Crystal & Symmetry & Method & Remark & ω_max(Γ) [cm-1] \\
\hline
CsInBiH & P3m1 & PET-MAD-S 1.6 (machine-learned potential) & without LO-TO splitting & 1473 \\